Computed values

At the r2SCAN meta-GGA level, Ta3Al3C (Fd-3m) shows an rms atomic displacement of tantalum per Cartesian direction at 0 K of 0.028 angstrom, an rms atomic displacement of aluminum per Cartesian direction at 0 K of 0.047 angstrom and an rms atomic displacement of carbon per Cartesian direction at 0 K of 0.050 angstrom.
According to HSE06 hybrid DFT, Sr2ZnSnSe5 (Cmc21) has a theoretical Eg^dir of 0.64 eV, a theoretical Eg (with SOC) of 0.58 eV and a theoretical direct band gap with SOC of 0.58 eV.
At the r2SCAN meta-GGA level, Zr2RhAu (Amm2) shows an interband contribution to ε2 at 0.5 eV of 78, an interband contribution to ε2 at 0.75 eV of 56, an interband contribution to ε2 at 1 eV of 44, an interband contribution to ε2 at 1.25 eV of 34, an interband contribution to ε2 at 1.5 eV of 25 and an interband contribution to ε2 at 2 eV of 18.
At the HSE06 + SOC level, RuAl2 (I4/mmm) shows a thermoelectric power of the undoped crystal at 300 K with density-of-states scattering of 772 uV/K, a thermoelectric power of the undoped crystal at 600 K with density-of-states scattering of 415 uV/K and a thermoelectric power of the undoped crystal at 900 K with density-of-states scattering of 286 uV/K.
According to a dielectric-dependent hybrid + SOC, β-Ga1.75Al0.25O3/β-AlGa0.5In0.5O3 on a (001) β-Ga1.75Al0.25O3 substrate (remark: this method failed a lab check: barrier for holes) has a valence band discontinuity ΔEv (positive if higher in β-Ga1.75Al0.25O3) of -0.0951 eV.
According to PBEsol+DMFT at 600 K with a fixed double counting, Cr2InC (P63/mmc) (double counting: fixed, bands: pbesol, kelvin: 600) has a spectral weight on magnetic ions normalised to the total at the poorer edge of the DMFT energy gap, assigned 0 if there is no gap or a broad band sets it of 0.00 %.
According to rVV10, a free-standing 2D crystal of Cu2Sb2S5 (C2/m) (2 ML) has a cleavage energy Ecl of 0.40 J m⁻².
At the DFT (PBEsol) level, MgAg2SiTe2S2 (C2) shows a polycrystalline transverse sound velocity of 1.743 km/s and a Debye temperature ΘD from the average sound velocity of 199.4 K.
At the r2SCAN meta-GGA level, YbCdTiSbO7 (Imma) shows a saturation magnetization of 0.088 T.
At the DFT (PBEsol) level, a neutral Ru-on-Mn antisite defect (Ru_Mn) (site 2 of 4) in NbMn8Ru3 (P3m1) (supercell size: 36 atoms, reference: pure elements) shows a formation enthalpy of 0.67 eV.
At the DFT (PBEsol) level, Li2Sr2Ge3 (Cmcm) shows a volumetric mass density of 4.26 g/cc, an energy above the convex hull of competing phases of 19 meV atom⁻¹ and a density of states at the Fermi level of 0.44 per eV per atom.
At the r2SCAN meta-GGA level, ZrCuGeAs (P4/nmm) shows a Vzz(As) of 8.86 ×10²¹ V/m², an EFG asymmetry (As) of 0.00, a size of the As NMR quadrupolar coupling CQ of 66.6 MHz and a highest NQR transition frequency for As of 33.3 MHz.
According to r2SCAN+rVV10, Fr2TcBr6 (Fm-3m) has a Vzz(Fr) of 0.099 ×10²¹ V/m², an EFG asymmetry (Fr) of 0.00, a Vzz(Tc) of -0.006 ×10²¹ V/m², an EFG asymmetry (Tc) of 0.00, a size of the Tc NMR quadrupolar coupling CQ of 0.020 MHz and a highest NQR transition frequency for Tc of 0.003 MHz.
According to r2SCAN meta-GGA, MgZnGeO4 (P4122) (remark: signs depend on the cell's orientation) has a piezoelectric stress constant (e14) of -0.03 C/m2.
According to r2SCAN+rVV10 with HSE06 band edges, Pt(111) on Nb2O5(100) (B-type pentoxide structure) has an n-type Schottky barrier height of 0.776 eV.
According to r2SCAN meta-GGA, La6CoPtIn2 (P-1) has a Vzz(Co) of -14.1 ×10²¹ V/m², an EFG asymmetry (Co) of 0.17, a size of the Co NMR quadrupolar coupling CQ of 143 MHz, a highest NQR transition frequency for Co of 30.6 MHz, a Vzz(In) of -3.65 ×10²¹ V/m² and an EFG asymmetry (In) of 0.52.
At the r2SCAN meta-GGA level, Au5Zn4Al (P4/mmm) shows a modulus of rigidity of 22.2 GPa, a Young's modulus (Y) of 63.3 GPa, a Poisson's ratio of 0.42, a volumetric mass density of 13.5 g/cc, an inverse volume compressibility of 137 GPa and a universal elastic anisotropy (AU) of 9.5.
According to r2SCAN+U, Cs2CuHgF6 (I4/mmm) has a saturation magnetization of 0.066 T.
At the r2SCAN meta-GGA level, a (010) slab of Sc5ZrP6 (C2/m) (film 16.7 angstroms in thickness) shows a theoretical E_gap of 0.00 eV.
At the HSE06 hybrid DFT level, Ti2BTe (R-3m) shows a volume of 16.0 Å3/atom.
According to r2SCAN meta-GGA, La2Ni3As4 (P-4m2) has an interband contribution to ε2 at 3 eV of 11 and an interband contribution to ε2 at 5 eV of 11.
According to DFT (PBEsol), Fe2Pt5Ni3 (C2/m) (+2% [010] uniaxial strain) has a volume of 13.2 Å3/atom.
According to r2SCAN meta-GGA, Zr3Bi (P21/m) has a 11 component of the elastic stiffness tensor in Voigt notation of 116 GPa, a 12 component of the elastic stiffness tensor in Voigt notation of 72.7 GPa, a 13 component of the elastic stiffness tensor in Voigt notation of 70.1 GPa, a 22 component of the elastic stiffness tensor in Voigt notation of 134 GPa, a 23 component of the elastic stiffness tensor in Voigt notation of 79.2 GPa and a 33 component of the elastic stiffness tensor in Voigt notation of 109 GPa.
According to r2SCAN meta-GGA, PdAuBi (Cmcm) has a bulk modulus of 99 GPa.
According to r2SCAN meta-GGA, stannite Cu2HgGeTe4 has a formation energy from the elements of -0.15 eV atom⁻¹.
According to HSE06 hybrid DFT, diffusion of O-site N via O vacancies in θ-aluminium oxide (singly negative) (remark: At the highest saddle the closed shell isn't the lowest electronic state; this method missed its lab check) has a migration barrier along [0 1 0] of 4.87 eV.
At the r2SCAN meta-GGA level, AgAl2 (P-3m1) shows a free-carrier plasma frequency of 7.97 eV, a Fermi velocity vF (rms) of 12.7 ×10⁵ m/s, an interconnect figure of merit ρλ of 10.3 ×10⁻¹⁶ Ω m², a plasma frequency along the direction where it is lowest of 6.76 eV, an ωp,max of 8.52 eV and a product of resistivity and electron mean free path along the most favourable axis of 9.43 ×10⁻¹⁶ Ω m².
According to r2SCAN meta-GGA, defect chalcopyrite cadmium gallium telluride has a r2SCAN electronic dielectric constant of 8.70.
At the r2SCAN + SOC level, holes in the valence band of Ba4Hf3O10 (I4/mmm) shows a 600 K Seebeck coefficient when doped to 1e+18 carriers per cubic centimeter of 831 uV/K, a 600 K Seebeck coefficient when doped to 1e+19 carriers per cubic centimeter of 633 uV/K, a 600 K Seebeck coefficient when doped to 1e+20 carriers per cubic centimeter of 434 uV/K and a 600 K Seebeck coefficient when doped to 1e+21 carriers per cubic centimeter of 235 uV/K.
According to rVV10, skutterudite LaRu4P12 has an a-axis length of 8.195 angstrom. In the lab, it shows a = 8.056 Å (filled skutterudite).
According to r2SCAN0, brownmillerite-type dicalcium ferrite has an effective isotropic shear modulus μ of 67.4 GPa, an isotropic modulus of elasticity E of 175 GPa, a Poisson coefficient ν in the isotropic approximation of 0.301, a c11 of 231 GPa, a c12 of 99.8 GPa and a c13 of 97.5 GPa.
According to r2SCAN meta-GGA, LuCuSi (P63mc) (+2% biaxial strain in the (0001) plane) (remark: without LO-TO splitting) has a highest optical phonon frequency at Γ of 305 1/cm.